Computed values

Formula  Space group  Case  Theory  Remark  Result
CoAl₃O₆  No. 155  -  r2SCAN  -  V/N 8.5 Å³/atom
hexagonal WSe₂(0001)/tetragonal Cu₂ZnGeSe₄(001) interface  -  -  r2SCAN+rVV10  -  work of separation 0.36 J m⁻²; closest atomic contact across the interface 2.52 Å; interfacial dipole -0.45 eV
Hf₃Zr₂Pt₃  No. 193  -  r2SCAN  -  abs(CQ) for Zr 68.5 MHz; highest nuclear quadrupole resonance frequency of zirconium 20.5 MHz
ZrTi2Ni9  R-3m  holes  r2SCAN+SOC  The undoped crystal's own electrons and holes change the coefficient by 10 μV/K or more up to 10²¹ per cm³ at 300 K, up to 10²¹ at 600 K and up to 10²¹ at 900 K, and the second set's often at heavier doping and lower temperature too. Those values, of which some even have their sign reversed, hang on the overlap, and on giving electrons and holes the same relaxation time. HSE06 gives these bands no gap  absolute Seebeck coefficient S(T = 900 K) at doping level N = 1e+18 cm⁻³ 8 μV K⁻¹; absolute Seebeck coefficient S(T = 900 K) at doping level N = 1e+19 cm⁻³ 8 μV K⁻¹; absolute Seebeck coefficient S(T = 900 K) at doping level N = 1e+20 cm⁻³ 9 μV K⁻¹; absolute Seebeck coefficient S(T = 900 K) at doping level N = 1e+21 cm⁻³ 20 μV K⁻¹
Pb₃O₂(SO₃)  No. 36  -  r2SCAN+rVV10  -  distance to the convex hull 59 meV atom⁻¹; E_coh 4.34 eV/atom; D_calc 7.87 g cm⁻³; formation energy with SOC -1.292 eV/atom
cuprite Cu₂O(110)/orthorhombic CaB₂O₄(001) stack  -  -  r2SCAN+rVV10 with HSE06 band edges  -  valence-band offset (Cu₂O minus CaB₂O₄) 4.07 eV; conduction-band offset (Cu₂O minus CaB₂O₄) -1.19 eV
ScTiO₃  No. 148  (0001)-oriented surface, Sc-terminated, with 3 O beneath, from the bulk band edges  r2SCAN+U  -  valence band maximum below the vacuum level 5.58 eV
Bi₂OS₂  No. 129  free holes  HSE06+SOC  -  peak thermoelectric power factor per relaxation time at room temperature 14 ×10¹⁰ W/(m K² s); peak thermoelectric power factor per relaxation time at 600 K 25 ×10¹⁰ W/(m K² s); peak thermoelectric power factor per relaxation time at 900 K 35 ×10¹⁰ W/(m K² s)